First-principles data

* CdI2-type hafnium disulfide: PBEsol, with HSE06's band energies μ(m*_DOS/m0)^(3/2) for holes 55 cm2/V·s, in-plane hole mobility (ab plane of a tetragonal, trigonal or hexagonal crystal) 16 cm2/V·s